Calculated properties

Task: estimate the r²SCAN result for the (001) surface of Sm₂CoGa₈ (P4/mmm) (spin-restricted).
Answer: specific surface energy 0.73 J/m^2

Task: estimate the r²SCAN result for BaSr(CN₂)Br₂ (Cm).
Answer: VB1–VB2 splitting 0.03 eV

Task: estimate the HSE06 result for Pb₃O₄ (P4₂/mbc) (-3.6% uniaxial strain parallel to [110]).
Answer: calculated energy band gap 2.00 eV
When Pb3O4 (P42/mbc) is measured, the band gap is 2.1 eV (n-type).

Task: estimate the HSE06+SOC result for holes in BaTiV2O8 (P-3m1).
Answer: absolute Seebeck coefficient S(T = 300 K) at doping level N = 1e+18 cm⁻³ 628 μV K⁻¹, absolute Seebeck coefficient S(T = 300 K) at doping level N = 1e+19 cm⁻³ 430 μV K⁻¹, absolute Seebeck coefficient S(T = 300 K) at doping level N = 1e+20 cm⁻³ 232 μV K⁻¹ and absolute Seebeck coefficient S(T = 300 K) at doping level N = 1e+21 cm⁻³ 56 μV K⁻¹

Task: estimate the PET-OMAD-S (machine-learned potential) result for Ti₈V₄Pd₃Au (Cm).
Answer: G_H 74.85 GPa, E_VRH 193.4 GPa, frequency of the highest optical mode at Γ in the computed cell 303.1 1/cm, mixing enthalpy with respect to Ama2 Ti₂VAu and Ama2 Ti₂VPd 0.635 meV per atom, ν_VRH 0.292 and polycrystalline P-wave velocity 5.757 km/s

Q: What does r²SCAN give for CdSiSb2 (I-42d) (remark: without LO-TO splitting)?
A: The highest phonon wavenumber at q = 0 (without LO–TO splitting) is 335 1/cm.

Task: estimate the r²SCAN+rVV10 result for Sr₂PbTe₃ (Immm).
Answer: ΔE_hull 14 meV per atom, atomisation energy per atom 3.93 eV per atom, density 5.85 g/cm³ and SOC-corrected formation energy -1.469 eV per atom

Task: estimate the r²SCAN result for BaCu₂S₂ (I4₁/amd).
Answer: mean Ba Bader volume 27.0 Å³, mean Cu Bader volume 20.2 Å³ and mean S Bader volume 28.8 Å³

Task: estimate the SevenNet-0 (machine-learned potential) result for P₂O₂Se (I4/mmm).
Answer: lowest Γ-point phonon frequency excluding acoustic modes (imaginary reported as negative) -377.4 1/cm

Q: What does r²SCAN give for Rh₂AgSn (Fm3̄m)?
A: The calculated energy band gap is 0.00 eV.

Task: estimate the HSE06 result for a neutral Hf vacancy in HfNbNiSi₂ (C2/m) (30-atom supercell, referenced to the pure elements) (remark: doubtful: it includes the strain energy of another functional's geometry).
Answer: ΔE_f 3.79 eV

Task: estimate the r²SCAN result for EuPdPb₂ (Cmcm).
Answer: B_0 57 GPa